Compound	Symmetry	Method	Result
monoclinic Ta3WAs4	C2	HSE06	enthalpy of formation -0.52 eV/atom
triclinic C12H14N4	P-1	HSE06	calculated minimum direct band gap 3.34 eV; calculated electronic band gap Eg with SOC included 3.20 eV